DFT results

DFT (PBEsol) run on LiOsAl2 (P4/mmm) finished: net moment = 0.00 μB/formula unit
r2SCAN meta-GGA run on TiCrMnIr (F-43m) finished: net moment = 2.0 μB/formula unit
BLYP run on NiCo₂Fe₃ (P2/m) (remark: another spin order may be lower) finished: net moment = 12.19 μB/formula unit
r2SCAN meta-GGA run on Cu₂Li (P6̄2m) finished: net moment = 0.00 μB/formula unit
r2SCAN meta-GGA run on Au₂Ag₃Ba (P6/mmm) finished: net moment = 0.00 μB/formula unit
r2SCAN meta-GGA run on MnSi (P4/mmm) finished: net moment = 0.00 μB/formula unit
LAK run on VNaCs₂I₆ (P3̄m1) (remark: another spin order may be lower) finished: net moment = 2.00 μB/formula unit
r2SCAN meta-GGA run on rhombohedral AlLaO₃ finished: net moment = 0.00 μB/formula unit
DFT (PBEsol) run on MnNi5In4 (P4/mmm) (remark: another spin order may be lower) finished: net moment = 4.03 μB/formula unit
optB86b-vdW run on Li₄Rb₂O₃ (I4/mmm) finished: net moment = 0.00 μB/formula unit
r²SCAN+U run on MnMgB₂O₅ (P1̄) finished: net moment = 0.00 μB/formula unit
r2SCAN meta-GGA run on ZnCd₄Te₅ (I4̄) finished: net moment = 0.00 μB/formula unit
DFT-LDA run on BaCa7N4 (P21/m) finished: net moment = 0.00 μB/formula unit
rVV10 run on C₄H₁₂Br₄CuN₂ (C2/c) (remark: other calculations of this phase find no net moment) finished: net moment = 1.00 μB/formula unit
r2SCAN meta-GGA run on MnNaSb (P4/nmm) finished: net moment = 0.00 μB/formula unit
r2SCAN meta-GGA run on RhCoP (Pnma) finished: net moment = 0.7 μB/formula unit